Simulation summary

| formula | functional | result |
|---|---|---|
| Ni(100) [Fm-3m] deposited on SnO(001) [P4/nmm] | r²SCAN+rVV10 | minimum interfacial distance 2.51 Å; interface dipole potential step ΔV 1.12 eV |
| Al(111) [Fm-3m] deposited on SnS<sub>2</sub>(0001) [P-3m1], coincidence cell 2 | r²SCAN+rVV10 | minimum interfacial distance 2.19 Å; interface dipole potential step ΔV -1.99 eV |
| BaO(100) [Fm-3m] deposited on La<sub>2</sub>Sn<sub>2</sub>O<sub>7</sub>(100) [Fd-3m] | r²SCAN+rVV10 | minimum interfacial distance 2.00 Å |
| MoO<sub>2</sub>(100) [P4<sub>2</sub>/mnm] deposited on SiB<sub>3</sub>(010) [Imma] | r²SCAN+rVV10 | minimum interfacial distance 1.48 Å; interface dipole potential step ΔV 0.77 eV |
| CaAg(001) [Cmcm] deposited on Si<sub>3</sub>N<sub>4</sub>(10-10) [P31c] | r²SCAN+rVV10 | minimum interfacial distance 2.31 Å; interface dipole potential step ΔV -2.19 eV |
| MgB<sub>2</sub>(0001) [P6/mmm] deposited on Mg<sub>3</sub>Sb<sub>2</sub>(0001) [P-3m1] | r²SCAN+rVV10 | minimum interfacial distance 2.22 Å |
| Pb(110) [Fm-3m] deposited on Y<sub>3</sub>Al<sub>5</sub>O<sub>12</sub>(110) [Ia-3d] | r²SCAN+rVV10 | minimum interfacial distance 2.16 Å |
| Im-3m Cs(110) on R-3m KLaO2(10-14) | r²SCAN+rVV10 | minimum interfacial distance 3.07 Å; interface dipole potential step ΔV 0.830 eV |
| TaN(10-10) [P-6m2] deposited on Al<sub>2</sub>O<sub>3</sub>(100) [C2/m], coincidence cell 2 | r²SCAN+rVV10 | minimum interfacial distance 1.94 Å; interface dipole potential step ΔV 0.745 eV |
| Fm-3m TbAs(100) on C2/c V2Se9(110) | r²SCAN+rVV10 | minimum interfacial distance 2.70 Å; interface dipole potential step ΔV -1.23 eV |
| MgPd(110) [Pm-3m] deposited on PtP<sub>2</sub>(110) [Pa-3] | r²SCAN+rVV10 | minimum interfacial distance 2.32 Å; interface dipole potential step ΔV -1.01 eV |
| YCu<sub>5</sub>(10-10) [P6/mmm] deposited on Sm<sub>2</sub>O<sub>2</sub>S(01-11) [P-3m1] | r²SCAN+rVV10 | minimum interfacial distance 2.18 Å; interface dipole potential step ΔV 0.63 eV |
| Pm-3m NiAl(110) on P-4m2 HgCdTe2(100) [zincblende (110)] | r²SCAN+rVV10 | minimum interfacial distance 2.47 Å; interface dipole potential step ΔV 0.59 eV |
| P-62m TaN(11-20) on P4/nmm NdOBr(001) | r²SCAN+rVV10 | minimum interfacial distance 3.39 Å |
| Co<sub>2</sub>FeAl(110) [Fm-3m] deposited on CuInSe<sub>2</sub>(110) [I-42d] | r²SCAN+rVV10 | minimum interfacial distance 2.34 Å; interface dipole potential step ΔV 0.366 eV |
| Zr<sub>5</sub>Al<sub>3</sub>C(10-10) [P6<sub>3</sub>/mcm] deposited on Sc<sub>2</sub>O<sub>3</sub>(110) [Ia-3] | r²SCAN+rVV10 | minimum interfacial distance 1.87 Å; interface dipole potential step ΔV 2.30 eV |
| YH<sub>2</sub>(111) [Fm-3m] deposited on CdTe(111)B [F-43m], coincidence cell 2 | r²SCAN+rVV10 | minimum interfacial distance 2.65 Å; interface dipole potential step ΔV -1.94 eV |
| NdPt<sub>2</sub>(110) [Fd-3m] deposited on InF<sub>3</sub>(01-12) [R-3c] | r²SCAN+rVV10 | minimum interfacial distance 2.24 Å; interface dipole potential step ΔV -1.20 eV |
| RuO<sub>2</sub>(110) [P4<sub>2</sub>/mnm] deposited on MgO(100) [Fm-3m] | r²SCAN+rVV10 | minimum interfacial distance 2.07 Å; interface dipole potential step ΔV 1.28 eV |
| TiRe(110) [Pm-3m] deposited on Al<sub>2</sub>O<sub>3</sub>(100) [C2/m] | r²SCAN+rVV10 | minimum interfacial distance 2.26 Å; interface dipole potential step ΔV 1.43 eV |
| Fm-3m Cu(100) on I4/mmm Sr2ZnN2(001) | r²SCAN+rVV10 | minimum interfacial distance 1.96 Å; interface dipole potential step ΔV 3.41 eV |
| Cmcm Hf3AlN(021) on P-421m BaS3(001) | r²SCAN+rVV10 | minimum interfacial distance 2.21 Å; interface dipole potential step ΔV -0.121 eV |
| R32 Ni3S2(10-11) on I4/mmm Ca4P2O(001) | r²SCAN+rVV10 | minimum interfacial distance 2.22 Å; interface dipole potential step ΔV 1.48 eV |
| MgAl<sub>2</sub>O<sub>4</sub>(100) [Fd-3m] deposited on LaSeF(10-10) [P6<sub>3</sub>/mmc] | r²SCAN+rVV10 | minimum interfacial distance 1.88 Å |